DFT results

KTlAu2I4 (No. 23); PET-MAD-S 1.6 (machine-learned potential); volume of the unit cell: 621.4 Å³; number of atoms in the cell: 16; volume per atom: 38.84 Å³
ZrRuIr6 (P4/mmm); AM05; volume of the unit cell: 116.1 Å³; number of formula units Z: 1; volume per atom: 14.51 Å³
Ga2Al6N4Sb3As (Cm); PET-OMAD-S (machine-learned potential); volume of the unit cell: 573.7 Å³; number of formula units Z: 2; volume per atom: 17.93 Å³
LaRh (No. 63); PBEsol; volume of the unit cell: 181.0 Å³; number of formula units Z: 4; volume per atom: 22.62 Å³
La3GaO6 (No. 36); r2SCAN+rVV10; volume of the unit cell: 626.0 Å³; number of atoms in the cell: 40
ZrMoSi2 (No. 166); PBE; volume of the unit cell (hexagonal axes): 209.7 Å³; number of atoms in the cell: 12
Ba3PtGa3 (No. 12); r2SCAN; volume of the unit cell: 867.7 Å³; number of formula units Z: 4
YMn8Fe4 (Cm); r2SCAN; volume of the unit cell: 371.5 Å³; number of formula units Z: 2
LaBiO2S (No. 107); LDA; volume of the unit cell: 175.9 Å³; number of atoms in the cell: 10; volume per atom: 17.59 Å³
GdAu4Zn2 (I4/mmm); r2SCAN; volume of the unit cell: 255.2 Å³; number of formula units Z: 2
SnGeO3 (C2/m); r2SCAN+D3(BJ); volume of the unit cell: 271.9 Å³; number of atoms in the cell: 20
Ca3SSe2 (No. 71); r2SCAN; volume of the unit cell (12 atoms): 301.3 Å³
Sr2MgF6 (No. 164); HSE06; volume of the unit cell (9 atoms): 114.5 Å³; volume per atom: 12.72 Å³
TiMoTe4 (P-6m2); r2SCAN+rVV10; volume of the unit cell: 160.3 Å³; number of formula units Z: 1
AuAg2In3 (No. 42); MACE-MPA-0 (machine-learned potential); volume of the unit cell: 527.7 Å³; number of atoms in the cell: 24
Ag2Sb2Se3S3 (Cm); r2SCAN; volume of the unit cell: 474.1 Å³; number of atoms in the cell: 20
ZnY2GeO6 (R-3); r2SCAN+rVV10; volume of the unit cell (hexagonal axes, 30 atoms): 330.5 Å³
Fe2Pd5Pt2 (No. 8); r2SCAN; volume of the unit cell: 262.4 Å³; number of formula units Z: 2
TaMnIrRh (No. 119); PBEsol; volume of the unit cell: 113.4 Å³; number of formula units Z: 2; volume per atom: 14.18 Å³
Li2CaC6P (P3m1); r2SCAN+rVV10; volume of the unit cell: 121.0 Å³; number of atoms in the cell: 10
BN (P-6m2); LDA; volume of the unit cell (Z = 2): 34.62 Å³
WRe2S2Se2Te2 (P3m1); r2SCAN+rVV10; volume of the unit cell (Z = 2): 382.4 Å³
B20 MnSi; r2SCAN+rVV10; volume of the unit cell: 94.01 Å³; number of formula units Z: 4; volume per atom: 11.75 Å³
Au2PdSn (No. 187); LDA; volume of the unit cell: 79.06 Å³; number of atoms in the cell: 4
InAgSn8 (No. 21); r2SCAN; volume of the unit cell: 539.4 Å³; number of formula units Z: 2
CrF3 (R-3c); PBEsol; volume of the unit cell (hexagonal axes, Z = 6): 276.0 Å³; volume per atom: 11.50 Å³
RuPdZnPb (No. 99); PET-MAD-S 1.6 (machine-learned potential); volume of the unit cell (4 atoms): 65.23 Å³
Au4Ag (No. 12); EAM (force field); volume of the unit cell (Z = 2): 168.7 Å³; volume per atom: 16.87 Å³
Hf3TiSe5Te3 (P3m1); rVV10; volume of the unit cell: 323.8 Å³; number of formula units Z: 1; volume per atom: 26.98 Å³
MgZnSSe (No. 25); CHGNet 0.3.0 (machine-learned potential); volume of the unit cell: 93.58 Å³; number of formula units Z: 1; volume per atom: 23.40 Å³
K3RaI4 (No. 194); r2SCAN+rVV10; volume of the unit cell: 706.4 Å³; number of atoms in the cell: 16; volume per atom: 44.15 Å³
AlP (P42/mnm); r2SCAN; volume of the unit cell: 171.4 Å³; number of formula units Z: 4